DFT results

crystal; symmetry; system; method; remark; specific surface energy [J/m²]
PdCuZnAl; P4mm; (110) surface, 10.7 Å film; HISS; doubtful: it includes the strain energy of another functional's geometry; 1.3
Sc3TiO6(0001) surface; R-3; -; DFT-r2SCAN; -; 1.3
ScAuIn(10-10) surface; P6_3/mmc; 16.5 Å film; DFT-r2SCAN; -; 1.3
Li4Tc2ON4(201) surface; Pmma; -; DFT-r2SCAN; -; 1.5